Calculated properties

1. Ti₅Mo₅Ge₂B₄ [Cm]: r²SCAN unit-cell volume 417.0 Å³, number of formula units Z 2